{"compound": "tetragonal Mg4VPt15", "space_group": "P4/mmm", "method": "r2SCAN", "per-atom electron population of the occupied V(3d) states": 3.8, "centre of gravity of the occupied V 3d states with respect to the Fermi energy [eV]": -2.47, "per-atom electron population of the occupied Pt(5d) states": 9.0, "centre of gravity of the occupied Pt 5d states with respect to the Fermi energy [eV]": -3.45}
{"compound": "rhombohedral Na2HfSeO6", "space_group": "R-3", "method": "MACE-MPA-0 (machine-learned potential)", "remark": "without LO-TO splitting", "highest optical phonon frequency at Γ [cm-1]": 752}
{"compound": "Ba2SrAg3", "space_group": "P4/mmm", "method": "r2SCAN", "Im ε_inter at ħω = 3 eV": 8.7, "Im ε_inter at ħω = 5 eV": 4.0}
{"compound": "monoclinic C8H12FeKN8", "space_group": "C2/c", "method": "r²SCAN+rVV10", "C44 [GPa]": 9.3, "C55 [GPa]": 8.1, "C66 [GPa]": 9.0, "C15 [GPa]": 1.1, "C25 [GPa]": 4.0, "C35 [GPa]": 1.5}
{"compound": "triclinic ordered Zn0.5Cd0.5SnP1.5As0.5", "space_group": "P1", "system": "+1% biaxial strain in the (001) plane", "method": "MACE-MPA-0 (machine-learned potential)", "lowest zone-center optical phonon frequency (negative if imaginary) [cm-1]": 59.63}
{"compound": "cubic MnAuSn(110) slab", "space_group": "F-43m", "method": "r2SCAN", "workfunction [eV]": 4.52}
{"compound": "AgMg2InSe4", "space_group": "I-42m", "system": "N on Se's site", "method": "DD-RSH-CAM", "remark": "further charges may be stable", "donor level (0/+1) above E_v [eV]": 0.63, "donor level (0/+1) below E_c [eV]": 2.26, "acceptor level (-1/0) above E_v [eV]": 0.96, "acceptor level (-1/0) below E_c [eV]": 1.93}
{"compound": "LiNbO3-type ZnTiO3", "method": "SOGGA", "formation energy [eV atom⁻¹]": -2.41, "experimental value": "ZnTiO3 (R-3): formation enthalpy -309.1 kcal/mol (298 K)"}
{"compound": "trigonal Sn2Sc2S5", "space_group": "P-3m1", "method": "rVV10", "formation energy [eV atom⁻¹]": -1.33}
{"compound": "tetragonal Rb2PbCl2F4", "space_group": "I4/mmm", "method": "r²SCAN+rVV10", "electric field gradient V_zz at Rb [×10²¹ V/m²]": -7.53, "electric field gradient asymmetry η at the rubidium nucleus": 0.00, "magnitude of the Rb quadrupole coupling constant [MHz]": 24.3, "max. NQR freq. (Rb) [MHz]": 12.1, "electric field gradient V_zz at Pb [×10²¹ V/m²]": 3.11, "electric field gradient asymmetry η at the lead nucleus": 0.00}
{"compound": "trigonal CdZn2S2Se", "space_group": "P3m1", "method": "PET-MAD-S 1.6 (machine-learned potential)", "formation energy [eV atom⁻¹]": -0.89}
{"compound": "NiCrTe4", "space_group": "C2/m", "method": "r²SCAN+rVV10", "per-atom electron population of the occupied Ni(3d) states": 8.8, "centre of gravity of the occupied Ni 3d states with respect to the Fermi energy [eV]": -2.51, "per-atom electron population of the occupied Cr(3d) states": 5.0, "centre of gravity of the occupied Cr 3d states with respect to the Fermi energy [eV]": -2.03, "per-atom electron population of the occupied Te(5s) states": 1.9, "centre of gravity of the occupied Te 5s states with respect to the Fermi energy [eV]": -11.35}
{"compound": "monoclinic Y3Sc2AlN6(010) slab", "space_group": "C2/m", "system": "9.8 Å film", "method": "r2SCAN", "surface ionisation energy [eV]": 3.12}
{"compound": "Sc3Ni2Rh", "space_group": "P4/mmm", "method": "r2SCAN", "formation energy [eV atom⁻¹]": -0.66}
{"compound": "monoclinic ScTaO4", "space_group": "P2_1/c", "system": "conduction-band electrons", "method": "r²SCAN + SOC", "Seebeck coefficient α for a doping density of 1e+18/cm³ at 900 K [μV K⁻¹]": -665, "Seebeck coefficient α for a doping density of 1e+19/cm³ at 900 K [μV K⁻¹]": -467, "Seebeck coefficient α for a doping density of 1e+20/cm³ at 900 K [μV K⁻¹]": -272, "Seebeck coefficient α for a doping density of 1e+21/cm³ at 900 K [μV K⁻¹]": -95}
{"compound": "monoclinic HfNb5C4", "space_group": "C2/m", "method": "r2SCAN", "mean Bader atomic volume of hafnium [Å3]": 10.5, "mean Bader atomic volume of niobium [Å3]": 15.1, "mean Bader atomic volume of carbon [Å3]": 11.8}
{"compound": "cubic Ba2IrNbO6", "space_group": "Fm-3m", "system": "at 300 K", "method": "r2SCAN", "median phonon mean free path for heat conduction [nm]": 52, "median group velocity of heat-carrying phonons [km s⁻¹]": 3.0, "median relaxation time of heat-carrying phonons [ps]": 13}
{"compound": "monoclinic Sr3W2O9", "space_group": "C2/c", "system": "fluorine at the oxygen position (F_O), site 8f at 0.12 0.48 0.91", "method": "HSE06", "remark": "further charges may be stable", "donor level (0/+1) above E_v [eV]": 3.84, "donor level (0/+1) below E_c [eV]": 0.46}
{"compound": "GaAlN2", "space_group": "Pmc21", "system": "(120) surface", "method": "r²SCAN+rVV10", "specific surface energy [J/m2]": 2.39}
{"compound": "monoclinic Mg8Pd2Ag", "space_group": "C2/m", "method": "r2SCAN", "density of states at the Fermi level [per eV per atom]": 0.31}
{"compound": "tetragonal SrCu2(BO3)2", "space_group": "I-42m", "method": "r2SCAN", "magnetic moment per atom [μ_B/atom]": 0.00}
{"compound": "triclinic C8H14N4O6P2", "space_group": "P-1", "method": "r²SCAN+rVV10", "hole mass along the a-axis [m0]": 3.0}
{"compound": "tetragonal Y5In2As", "space_group": "I4/mcm", "method": "r2SCAN", "distance between the nearest yttrium and indium atoms [angstrom]": 3.04, "distance between the nearest yttrium and arsenic atoms [angstrom]": 3.12}
{"compound": "monoclinic BaZrGeO5", "space_group": "C2/c", "method": "HSE06", "ion-clamped dielectric constant": 3.51, "real part of the refractive index": 1.87, "Δn": 0.070, "reflectivity below the band gap": 0.093, "electronic polarizability [Å³ per formula unit]": 13.1}